Compound  Space group  Method  Result
LaGaC  C2/m  r²SCAN  elastic constant (C46) -11.3 GPa
cubic AuZnGa  F-43m  r²SCAN  elastic constant (C11) 107 GPa; elastic constant (C12) 93.6 GPa; elastic constant (C44) 17.4 GPa
high-pressure clinoenstatite (MgSiO3)  -  r²SCAN  elastic constant (C46) 21.4 GPa
CuAlW2O8  P2/c  r²SCAN  elastic constant (C44) 66.8 GPa; elastic constant (C55) 93.7 GPa; elastic constant (C66) 82.3 GPa; elastic constant (C15) -5.8 GPa; elastic constant (C25) -17.6 GPa; elastic constant (C35) -15.8 GPa
TiRuPtGa  I-4m2  r²SCAN  elastic constant (C11) 320 GPa; elastic constant (C12) 183 GPa; elastic constant (C13) 172 GPa; elastic constant (C33) 325 GPa; elastic constant (C44) 102 GPa; elastic constant (C66) 160 GPa
hexagonal CrSnO2  P6_3/mmc  r2SCAN+U  elastic constant (C11) 270 GPa; elastic constant (C12) 102 GPa; elastic constant (C13) 62.6 GPa; elastic constant (C33) 353 GPa; elastic constant (C44) 35.0 GPa
Y2HfNiCu2Al3  Amm2  r²SCAN  elastic constant (C11) 128 GPa; elastic constant (C12) 95.3 GPa; elastic constant (C13) 85.0 GPa; elastic constant (C22) 153 GPa; elastic constant (C23) 58.8 GPa; elastic constant (C33) 169 GPa
monoclinic La2AlSn  P2_1/m  r²SCAN  elastic constant (C46) 11.9 GPa
C12H16Cl4N2Pd  C2/m  r2SCAN+rVV10  elastic constant (C46) 1.0 GPa
hexagonal ZrZn3  P6_3/mmc  r²SCAN  elastic constant (C11) 156 GPa; elastic constant (C12) 100 GPa; elastic constant (C13) 74.1 GPa; elastic constant (C33) 202 GPa; elastic constant (C44) 54.9 GPa
Ba2Pb  Pnma  r²SCAN  elastic constant (C11) 23.6 GPa; elastic constant (C12) 14.3 GPa; elastic constant (C13) 13.6 GPa; elastic constant (C22) 36.8 GPa; elastic constant (C23) 17.3 GPa; elastic constant (C33) 38.3 GPa
monoclinic Ba8Pt3Ag2  C2/m  r²SCAN  elastic constant (C11) 27.8 GPa; elastic constant (C12) 12.7 GPa; elastic constant (C13) 14.2 GPa; elastic constant (C22) 31.7 GPa; elastic constant (C23) 15.6 GPa; elastic constant (C33) 32.9 GPa
tetragonal Pr2BiN  P4/nmm  r2SCAN+rVV10  elastic constant (C11) 110 GPa; elastic constant (C12) 86.5 GPa; elastic constant (C13) 23.9 GPa; elastic constant (C33) 123 GPa; elastic constant (C44) 10.4 GPa; elastic constant (C66) 72.1 GPa
triclinic BaFe2(PO4)2  P1  r2SCAN+U  elastic constant (C11) 181 GPa; elastic constant (C12) 72.1 GPa; elastic constant (C13) 44.0 GPa; elastic constant (C22) 192 GPa; elastic constant (C23) 44.3 GPa; elastic constant (C33) 73.1 GPa
tetragonal SrPd2PtAs  P4/nmm  r²SCAN  elastic constant (C11) 148 GPa; elastic constant (C12) 63.2 GPa; elastic constant (C13) 102 GPa; elastic constant (C33) 182 GPa; elastic constant (C44) 50.1 GPa; elastic constant (C66) 40.8 GPa
szaibelyite (Mg2[B2O4(OH)](OH))  -  r²SCAN  elastic constant (C46) -8.7 GPa
tetragonal KNaPrTaO5  P4/nmm  r²SCAN  elastic constant (C11) 186 GPa; elastic constant (C12) 39.1 GPa; elastic constant (C13) 46.6 GPa; elastic constant (C33) 116 GPa; elastic constant (C44) 32.0 GPa; elastic constant (C66) 29.7 GPa
tetragonal Mg5RhPd4  P4/mmm  r²SCAN  elastic constant (C11) 134 GPa; elastic constant (C12) 110 GPa; elastic constant (C13) 79.3 GPa; elastic constant (C33) 179 GPa; elastic constant (C44) 62.5 GPa; elastic constant (C66) 70.2 GPa
triclinic CuS2O6F2  P-1  r2SCAN+rVV10  elastic constant (C11) 85.6 GPa; elastic constant (C12) 6.9 GPa; elastic constant (C13) 15.5 GPa; elastic constant (C22) 47.4 GPa; elastic constant (C23) 12.9 GPa; elastic constant (C33) 30.6 GPa
YNiIr2B2  Cmmm  r²SCAN  elastic constant (C44) 128 GPa; elastic constant (C55) 135 GPa; elastic constant (C66) 155 GPa
monoclinic Y2NiSi  P2_1/m  r²SCAN  elastic constant (C44) 51.6 GPa; elastic constant (C55) 33.8 GPa; elastic constant (C66) 63.2 GPa; elastic constant (C15) -2.1 GPa; elastic constant (C25) -4.8 GPa; elastic constant (C35) -5.2 GPa
monoclinic RhZn13  C2/m  r²SCAN  elastic constant (C44) 51.8 GPa; elastic constant (C55) 44.9 GPa; elastic constant (C66) 67.2 GPa; elastic constant (C15) -0.2 GPa; elastic constant (C25) -2.2 GPa; elastic constant (C35) 16.0 GPa
triclinic Zr2Te4O11Cl2  P-1  r2SCAN+rVV10  elastic constant (C11) 115 GPa; elastic constant (C12) 24.7 GPa; elastic constant (C13) 32.5 GPa; elastic constant (C22) 41.5 GPa; elastic constant (C23) 20.6 GPa; elastic constant (C33) 121 GPa
rhombohedral Ca3Ni2PdPt6  R-3m  r²SCAN  elastic constant (C11) 255 GPa; elastic constant (C12) 110 GPa; elastic constant (C13) 87.3 GPa; elastic constant (C33) 239 GPa; elastic constant (C44) 51.2 GPa; elastic constant (C14) 13.0 GPa
monoclinic YScO2Se  P2_1/m  r²SCAN  elastic constant (C11) 128 GPa; elastic constant (C12) 40.0 GPa; elastic constant (C13) 65.6 GPa; elastic constant (C22) 188 GPa; elastic constant (C23) 68.3 GPa; elastic constant (C33) 206 GPa
Ti2Rh2Au  P4/mbm  r²SCAN  elastic constant (C11) 262 GPa; elastic constant (C12) 187 GPa; elastic constant (C13) 120 GPa; elastic constant (C33) 312 GPa; elastic constant (C44) 54.5 GPa; elastic constant (C66) 70.8 GPa
tetragonal Nb8In  I4/mmm  r²SCAN  elastic constant (C11) 198 GPa; elastic constant (C12) 163 GPa; elastic constant (C13) 129 GPa; elastic constant (C33) 240 GPa; elastic constant (C44) 48.5 GPa; elastic constant (C66) 28.2 GPa
orthorhombic Rh2Si  Pnma  r²SCAN  elastic constant (C44) 96.2 GPa; elastic constant (C55) 88.2 GPa; elastic constant (C66) 137 GPa
half-Heusler HfIrBi  -  r²SCAN  elastic constant (C11) 236 GPa; elastic constant (C12) 108 GPa; elastic constant (C44) 61.7 GPa
LaFe2SnO6  P1  r2SCAN+U  elastic constant (C45) -1.4 GPa; elastic constant (C46) -9.8 GPa; elastic constant (C56) 4.7 GPa
orthorhombic Na2ZnSiO4  Pna2_1  r²SCAN  elastic constant (C11) 111 GPa; elastic constant (C12) 38.8 GPa; elastic constant (C13) 90.8 GPa; elastic constant (C22) 117 GPa; elastic constant (C23) 70.6 GPa; elastic constant (C33) 147 GPa
orthorhombic Sc3GeN  Cmcm  r²SCAN  elastic constant (C44) 92.1 GPa; elastic constant (C55) 92.6 GPa; elastic constant (C66) 85.4 GPa